Calculated properties

At the PBEsol, with HSE06's band energies level, TlPrTe2 in R-3m, No. 166 (carriers: electrons) shows an electrons' density-of-states mass on HSE06's bands of 1.86 mₑ.